With DFT (r2SCAN), we obtain for Ca₄GeSb (P4/mmm, tetragonal) a DOS at E_F of 0.45 per eV per atom.

With WC, we obtain for In₈ZnAg₃ (Pm3̄m, cubic) a density of electronic states g(E) within roughly 0.4 eV on either side of the Fermi level of 0.401 states/eV per atom.

Calculations on two-layer Nb₃Cl₈ with r²SCAN+rVV10 yield an ideal work of separation of 0.231 J/m^2, a shear stiffness of 12.3 GPa/nm and a vertical separation Δz from the lower layer's top atom to the upper layer's bottom atom of 2.955 Å.

Calculations on CsCl-type CuPd with DFT (r2SCAN) yield a stiffness matrix element C11 of 196 GPa, a stiffness matrix element C12 of 163 GPa and a stiffness matrix element C44 of 99.3 GPa.

Calculations on Mn₃LiRb₄Br₁₂ (Im3̄m, cubic) with DFT (r2SCAN) yield an average spin moment per Mn atom including induced moments of 4.66 μ_B.

With r²SCAN+rVV10, we obtain for C₁₂H₁₂NO₂P (P2₁, monoclinic) a hull distance of 250 meV atom⁻¹, a cohesive energy per atom of 4.96 eV/atom and a crystallographic density D_x of 1.43 g/cm³.

With DFT (r2SCAN), we obtain for ScBiS2 (P1) a polycrystalline shear wave velocity of 1.829 km s⁻¹ and an elastic Debye temperature θ_D of 206.9 K.

Calculations on HfZrOsCo (F-43m) with DFT (PBEsol) yield a frequency of the lowest Γ-point optical mode (negative values denote imaginary frequencies) of 156.3 1/cm.

With hybrid DFT (HSE06), we obtain for neutral Mo on the Ta site (Mo(Ta)) in Mo₄Ta (I4/mmm, tetragonal) (25-atom simulation cell) a density of electronic states g(E) within roughly 0.4 eV on either side of the Fermi level of 0.387 states/eV per atom.

With DFT (r2SCAN), we obtain for HfCuTlSe₃ (Cmcm, orthorhombic) a crystallographic density D_x of 7.91 g/cm³, a decomposition energy ΔE_d (compound minus competing phases) of -12 meV atom⁻¹ and a cohesive energy per atom of 4.32 eV/atom.

With MACE-MPA-0 (machine-learned potential), we obtain for CuRbCs₄O₂S (P4/mmm, tetragonal) a frequency of the lowest Γ-point optical mode (negative values denote imaginary frequencies) of 18.30 1/cm.

Calculations on Mn₄CrV₃(110) surface (P4/mmm, tetragonal) (Mn4CrV3 termination above Mn4CrV3) with DFT (r2SCAN) yield a displacement of surface vanadium atoms away from the middle of the slab of 0.08 Å, a displacement of surface chromium atoms away from the middle of the slab of -0.05 Å and a displacement of surface manganese atoms away from the middle of the slab of -0.08 Å.

Calculations on Sn₃V₄Zr₂C₃ (C2/c, monoclinic) with DFT (r2SCAN) yield a mean net atomic charge of Zr from Bader analysis of 1.67 e, a mean net atomic charge of V from Bader analysis of 1.20 e, a mean net atomic charge of Sn from Bader analysis of -0.75 e and a mean net atomic charge of C from Bader analysis of -1.96 e.

Calculations on cubic SnBaO₃ (Pm3̄m, cubic) (T/K = 600) with DFT (r2SCAN) yield a frequency ω at which the normalized cumulative κ_L of 100 nm grains reaches 50% of 133 1/cm and a frequency ω at which the normalized cumulative κ_L of 100 nm grains reaches 90% of 310 1/cm.

With r²SCAN+rVV10, we obtain for Fm-3m Co2FeSi(100) on C2/m CuAl(001) a work of separation W_sep of 5.00 J/m^2, a minimum interfacial distance of 2.36 Å and a ΔΦ (Co₂FeSi relative to CuAl) of 0.256 eV.

With DFT (r2SCAN), we obtain for BiLiSeS (R3m, rhombohedral) a mean net atomic charge of Li from Bader analysis of 0.91 e, a mean net atomic charge of Bi from Bader analysis of 1.27 e, a mean net atomic charge of Se from Bader analysis of -1.00 e and a mean net atomic charge of S from Bader analysis of -1.18 e.